Calculated properties

1. Ge5Si3C6 (Cm, No. 8), (001) biaxial strain, ε = -1%: GFN1-xTB (tight binding) calculated band gap 0.00 eV
2. wurtzite-derived BeCN2: HSE06 calculated band gap 6.92 eV
3. Ta4NbMo2 (Cmmm, No. 65): HSE06 calculated band gap 0.00 eV
4. Rb3CeBi3S8 (R-3m, No. 166): r2SCAN+rVV10 calculated band gap 1.16 eV
5. CaSc2Ga3 (P4/mmm, No. 123): r2SCAN calculated band gap 0.00 eV
6. TlCeFeS3 (Cmcm): HSE06 calculated band gap 1.16 eV
7. La7AgMn8O24 (Pm-3m): HSE06 calculated band gap 0.00 eV
8. sodium zinc phosphate (P21/c, No. 14): HSE06 calculated band gap 5.87 eV